Calculated properties

SevenNet-l3i5 (machine-learned potential) predicts that Ba$_{2}$Cr$_{2}$OSe$_{2}$F$_{2}$ [I4/mmm] (remark: not the ground state) has a volume of the unit cell (18 atoms) of 365.5 Å³. DFT (LDA) gives CuGaSi [P4/nmm] a volume of the unit cell (6 atoms) of 91.25 Å³. vdW-DF-C09 gives Cs$_{3}$Sn$_{2}$PbBr$_{9}$ [P$\bar{3}$m1] a volume of the unit cell (15 atoms) of 572.7 Å³. optB88-vdW predicts that In5Cu [P-3m1] has a volume of the unit cell of 149.2 Å³ and a number of atoms in the cell of 6. DFT-r2SCAN gives Ti$_{6}$CoAu [I4/mmm] a volume of the unit cell (Z = 2) of 254.8 Å³. DFT (LDA) gives VMoSi$_{2}$ [Pmm2] a volume of the unit cell of 53.90 Å³ and a number of atoms in the cell of 4. PBE+D3(BJ) predicts that rhenium ditelluride [Pnma] has a volume of the unit cell of 290.2 Å³, a number of formula units Z of 4 and a volume per atom of 24.19 Å³. BEEF-vdW gives BaPbPCl [Pmm2] a volume of the unit cell (4 atoms) of 133.9 Å³. OFR2 gives MnNi$_{2}$ [Fd$\bar{3}$m] (remark: not the ground state) a volume of the unit cell (24 atoms) of 282.3 Å³. PET-OMat-S (machine-learned potential) gives AlB2P3 [P3m1] a volume of the unit cell (Z = 1) of 86.82 Å³. DFT-r2SCAN gives La$_{2}$Pt$_{3}$P [Fmmm] a volume of the unit cell (Z = 8) of 1061 Å³. DFT-r2SCAN gives Ag$_{2}$SiAs$_{2}$ [I$\bar{4}$2d] a volume of the unit cell (Z = 4) of 412.0 Å³ and a volume per atom of 20.60 Å³. SevenNet-0 (machine-learned potential) gives Mg$_{2}$PdH$_{4}$ [I4/mmm] a volume of the unit cell of 125.7 Å³ and a number of atoms in the cell of 14. DFT-r2SCAN predicts that SrCa$_{7}$Ce$_{8}$Re$_{8}$H$_{48}$ [F$\bar{4}$3m] has a volume of the unit cell (288 atoms) of 3211 Å³. r2SCAN+U+rVV10 gives WMo$_{2}$Cl$_{12}$ [P$\bar{3}$1m] a volume of the unit cell (15 atoms) of 373.6 Å³. HSE06+D3 gives Ni$_{2}$NbAl [Fm$\bar{3}$m] a volume of the unit cell of 200.6 Å³, a number of formula units Z of 4 and a volume per atom of 12.54 Å³. r2SCAN+rVV10 predicts that K$_{2}$Cd(N$_{3}$)$_{4}$ [C2/m] has a volume of the unit cell of 456.6 Å³ and a number of formula units Z of 2. r2SCAN+rVV10 predicts that BaSbAs [Cmcm] has a volume of the unit cell of 380.4 Å³ and a number of atoms in the cell of 12. DFT-r2SCAN gives NiSi$_{2}$P$_{3}$ [I$\bar{4}$m2] a volume of the unit cell (12 atoms) of 207.1 Å³ and a volume per atom of 17.26 Å³. r2SCAN+rVV10 predicts that KTiTe$_{2}$ [R$\bar{3}$m] has a volume of the unit cell (hexagonal axes, 12 atoms) of 356.5 Å³. DFT (LDA) gives Be$_{4}$Se$_{3}$O [P$\bar{4}$3m] a volume of the unit cell of 108.7 Å³ and a number of formula units Z of 1. DFT-r2SCAN gives NaMgHgSb [F$\bar{4}$3m] a volume of the unit cell of 383.8 Å³ and a number of atoms in the cell of 16. DFT-PBEsol gives VTaO$_{4}$ [F222] a volume of the unit cell (Z = 4) of 289.7 Å³ and a volume per atom of 12.07 Å³. DFT-PBEsol predicts that Cu$_{2}$Cd$_{2}$N [P4/mmm] has a volume of the unit cell of 75.69 Å³ and a number of atoms in the cell of 5.